DFT results

r2SCAN run on CaAgGa (space group P-6m2) finished: cell volume V (Z = 1) = 66.63 Å³